Cr1 Mn1 O4 [Cmmm]; r²SCAN; maximum on-site magnetic moment 2.43 Bohr magnetons; magnetization 0.00 T; magnitude of the spin polarisation P at the Fermi energy 0.0 %; energy by which FM order is favored over the best competing order -14 meV per magnetic atom [experimental value: Mn0.5Cr0.5O2 (alloy, orthorhombically distorted rutile, CaCl2 type, Pnnm): saturation moment per atom = 0.107 μB]
Li1 O3 [Imm2]; r2SCAN+rVV10; maximum on-site magnetic moment 0.27 Bohr magnetons; magnetization 0.00 T
Mn2 O6 Ti1 [Pm]; r2SCAN+rVV10; maximum on-site magnetic moment 2.52 Bohr magnetons; magnetization 0.00 T; energy by which FM order is favored over the best competing order -28 meV per magnetic atom
Fe9 Si4 Ti3 [Cmmm]; r²SCAN; maximum on-site magnetic moment 2.87 Bohr magnetons; magnetization 0.26 T; magnitude of the spin polarisation P at the Fermi energy 98 %; energy by which FM order is favored over the best competing order 4 meV per magnetic atom
Cu3 La3 O7 [Cm]; r²SCAN (remark: the magnetic order is undecided); maximum on-site magnetic moment 0.42 Bohr magnetons; magnetization 0.11 T; energy by which FM order is favored over the best competing order 0.0 meV per magnetic atom
Mg1 O2 V1 [R3̄m]; r2SCAN+rVV10; maximum on-site magnetic moment 2.07 Bohr magnetons; magnetization 0.00 T; energy by which FM order is favored over the best competing order -358 meV per magnetic atom
Ni1 S2 [Pnnm]; HSE06+D3; maximum on-site magnetic moment 1.47 Bohr magnetons; magnetization 0.00 T; energy by which FM order is favored over the best competing order -73 meV per magnetic atom [experimental value: Ni1 S2 (pyrite, Pa-3): ordered moment = 1.2 μB (for Ni, antiferromagnetic moment)]
Cu1 Fe1 S1 Se1 [I4̄m2]; r²SCAN; maximum on-site magnetic moment 3.22 Bohr magnetons; magnetization 0.00 T; energy by which FM order is favored over the best competing order -415 meV per magnetic atom